Computed values

[r²SCAN+rVV10] NiPdS4 in C2/c, calculated at 600 K: Λ_median of heat-carrying phonons = 16 nm, median group velocity of heat-carrying phonons = 3.5 km/s, median relaxation time τ of the heat carriers = 4.2 ps
[r2SCAN meta-GGA] Zr4O5N2 in I4cm, calculated at 300 K: Λ_median of heat-carrying phonons = 83 nm, median group velocity of heat-carrying phonons = 4.4 km/s, median relaxation time τ of the heat carriers = 13 ps
[r2SCAN meta-GGA] AcHS in P63/mmc, calculated at 300 K: Λ_median of heat-carrying phonons = 39 nm, median group velocity of heat-carrying phonons = 2.2 km/s, median relaxation time τ of the heat carriers = 18 ps
[r2SCAN meta-GGA] MnAl2Se2S2 in C2, calculated at 300 K: Λ_median of heat-carrying phonons = 120 nm, median group velocity of heat-carrying phonons = 2.5 km/s, median relaxation time τ of the heat carriers = 41 ps
[r2SCAN meta-GGA] Hf3Ge in P42/n, calculated at 600 K: Λ_median of heat-carrying phonons = 15 nm, median group velocity of heat-carrying phonons = 2.1 km/s, median relaxation time τ of the heat carriers = 7.5 ps
[r²SCAN+rVV10] Sr6SeS5 in C2/m, calculated at 600 K: Λ_median of heat-carrying phonons = 32 nm, median group velocity of heat-carrying phonons = 2.6 km/s, median relaxation time τ of the heat carriers = 13 ps
[r2SCAN meta-GGA] BaMg3GeN4 in Cm, calculated at 300 K: Λ_median of heat-carrying phonons = 48 nm, median group velocity of heat-carrying phonons = 3.0 km/s, median relaxation time τ of the heat carriers = 16 ps
[r2SCAN meta-GGA] Hg2P3Cl in C2/c, calculated at 600 K: Λ_median of heat-carrying phonons = 3.8 nm, median group velocity of heat-carrying phonons = 1.6 km/s, median relaxation time τ of the heat carriers = 2.8 ps
[r²SCAN+U] Ba4CoRe2O12 in R-3m, calculated at 600 K: Λ_median of heat-carrying phonons = 7.7 nm, median group velocity of heat-carrying phonons = 2.3 km/s, median relaxation time τ of the heat carriers = 3.3 ps
[r2SCAN meta-GGA] iridium diphosphide in P21/c, calculated at 300 K: Λ_median of heat-carrying phonons = 300 nm, median group velocity of heat-carrying phonons = 3.6 km/s, median relaxation time τ of the heat carriers = 76 ps
[r2SCAN meta-GGA] La2PtO4 in Cmce, at 600 K: Λ_median of heat-carrying phonons = 8.1 nm, median group velocity of heat-carrying phonons = 2.6 km/s, median relaxation time τ of the heat carriers = 3.3 ps
[r²SCAN+rVV10] InGaAlSb3 in Imm2, calculated at 600 K: Λ_median of heat-carrying phonons = 110 nm, median group velocity of heat-carrying phonons = 2.1 km/s, median relaxation time τ of the heat carriers = 48 ps
[r²SCAN+U] FeInF6 in R-3, calculated at 600 K: Λ_median of heat-carrying phonons = 7.1 nm, median group velocity of heat-carrying phonons = 2.9 km/s, median relaxation time τ of the heat carriers = 2.4 ps
[r²SCAN+rVV10] Sr3TeSe2 in P-3m1, calculated at 600 K: Λ_median of heat-carrying phonons = 13 nm, median group velocity of heat-carrying phonons = 2.0 km/s, median relaxation time τ of the heat carriers = 6.3 ps
[r2SCAN meta-GGA] YBi2O4Br in P4/mmm, calculated at 300 K: Λ_median of heat-carrying phonons = 34 nm, median group velocity of heat-carrying phonons = 2.2 km/s, median relaxation time τ of the heat carriers = 16 ps